{"formula": "BaZnVF7", "sg": "P21/c, no. 14", "xc": "r2SCAN+U", "occupation n_2p per F atom": 5.7, "DOS-weighted average of E − E_VBM over occupied F 2p states [eV]": -4.65}
{"formula": "Cs5PtBi2", "sg": "R-3m, no. 166", "xc": "r2SCAN+rVV10", "occupation n_6p per Bi atom": 4.4, "centre of gravity of the occupied Bi 6p states with respect to the Fermi energy [eV]": -1.25}
{"formula": "C12H14N2O2S", "sg": "P21", "xc": "r2SCAN+rVV10", "occupation n_2p per C atom": 2.7, "DOS-weighted average of E − E_VBM over occupied C 2p states [eV]": -4.99, "occupation n_1s per H atom": 0.7, "DOS-weighted average of E − E_VBM over occupied H 1s states [eV]": -5.69, "occupation n_2p per O atom": 4.6, "DOS-weighted average of E − E_VBM over occupied O 2p states [eV]": -3.76}
{"formula": "Ca4Hf4O11", "sg": "Pm, no. 6", "xc": "r²SCAN", "occupation n_5d per Hf atom": 1.8, "DOS-weighted average of E − E_VBM over occupied Hf 5d states [eV]": -6.32, "occupation n_2p per O atom": 5.1, "DOS-weighted average of E − E_VBM over occupied O 2p states [eV]": -5.55}
{"formula": "AgIn3Bi2", "sg": "Cmcm, no. 63", "xc": "r2SCAN+rVV10", "occupation n_4d per Ag atom": 9.8, "centre of gravity of the occupied Ag 4d states with respect to the Fermi energy [eV]": -5.07, "occupation n_5s per In atom": 1.5, "centre of gravity of the occupied In 5s states with respect to the Fermi energy [eV]": -4.68, "occupation n_5p per In atom": 1.7, "occupation n_6s per Bi atom": 1.8}
{"formula": "AuMo6Se6", "sg": "C2/m", "xc": "r2SCAN+rVV10", "occupation n_5d per Au atom": 9.6, "centre of gravity of the occupied Au 5d states with respect to the Fermi energy [eV]": -3.56, "occupation n_4d per Mo atom": 5.1, "centre of gravity of the occupied Mo 4d states with respect to the Fermi energy [eV]": -2.31, "occupation n_4p per Se atom": 4.4, "centre of gravity of the occupied Se 4p states with respect to the Fermi energy [eV]": -3.13}
{"formula": "Ca4MgAg", "sg": "P4/mmm, no. 123", "xc": "r²SCAN", "occupation n_4d per Ag atom": 9.9, "centre of gravity of the occupied Ag 4d states with respect to the Fermi energy [eV]": -4.95}
{"formula": "AgFe(SeO4)2", "sg": "C2/m, no. 12", "xc": "r2SCAN+U", "occupation n_2p per O atom": 4.9, "DOS-weighted average of E − E_VBM over occupied O 2p states [eV]": -3.75}
{"formula": "Sc2Cu4Zn3", "sg": "C2/m", "xc": "r²SCAN", "occupation n_3d per Sc atom": 2.2, "centre of gravity of the occupied Sc 3d states with respect to the Fermi energy [eV]": -2.10, "occupation n_3d per Cu atom": 9.7, "centre of gravity of the occupied Cu 3d states with respect to the Fermi energy [eV]": -3.31, "occupation n_3d per Zn atom": 10, "centre of gravity of the occupied Zn 3d states with respect to the Fermi energy [eV]": -7.39}
{"formula": "BaAuGa2Sn", "sg": "Imm2, no. 44", "xc": "r²SCAN", "occupation n_4p per Ga atom": 2.3, "centre of gravity of the occupied Ga 4p states with respect to the Fermi energy [eV]": -3.00, "occupation n_5s per Sn atom": 1.4, "centre of gravity of the occupied Sn 5s states with respect to the Fermi energy [eV]": -7.28, "occupation n_5p per Sn atom": 2.9, "centre of gravity of the occupied Sn 5p states with respect to the Fermi energy [eV]": -3.03}
{"formula": "Sc3CoIr2Sn3", "sg": "P-62m, no. 189", "xc": "r²SCAN", "occupation n_5s per Sn atom": 1.4, "centre of gravity of the occupied Sn 5s states with respect to the Fermi energy [eV]": -8.04, "occupation n_5p per Sn atom": 3.0, "centre of gravity of the occupied Sn 5p states with respect to the Fermi energy [eV]": -3.33}
{"formula": "Au4SnGe2", "sg": "C2/m, no. 12", "xc": "r²SCAN", "occupation n_4s per Ge atom": 1.7, "centre of gravity of the occupied Ge 4s states with respect to the Fermi energy [eV]": -8.29, "occupation n_4p per Ge atom": 2.7, "centre of gravity of the occupied Ge 4p states with respect to the Fermi energy [eV]": -3.64}
{"formula": "Y3In2Al", "sg": "Cmmm", "xc": "r²SCAN", "occupation n_3p per Al atom": 2.2, "centre of gravity of the occupied Al 3p states with respect to the Fermi energy [eV]": -2.17}
{"formula": "(H5O2)(BF4)", "sg": "P21/c, no. 14", "xc": "r2SCAN+rVV10", "occupation n_2p per F atom": 5.5, "DOS-weighted average of E − E_VBM over occupied F 2p states [eV]": -2.45}
{"formula": "KMnAs2O7", "sg": "P-1, no. 2", "xc": "r2SCAN+U", "occupation n_3p per K atom": 6.0, "DOS-weighted average of E − E_VBM over occupied K 3p states [eV]": -11.88, "occupation n_3d per Mn atom": 4.8, "DOS-weighted average of E − E_VBM over occupied Mn 3d states [eV]": -3.42, "occupation n_4s per As atom": 0.5, "DOS-weighted average of E − E_VBM over occupied As 4s states [eV]": -9.37}
{"formula": "Co(O2)F2", "sg": "P2/c, no. 13", "xc": "r2SCAN+U+rVV10", "occupation n_3d per Co atom": 7.1, "DOS-weighted average of E − E_VBM over occupied Co 3d states [eV]": -2.25, "occupation n_2p per O atom": 3.7, "DOS-weighted average of E − E_VBM over occupied O 2p states [eV]": -4.62, "occupation n_2p per F atom": 5.7, "DOS-weighted average of E − E_VBM over occupied F 2p states [eV]": -4.13}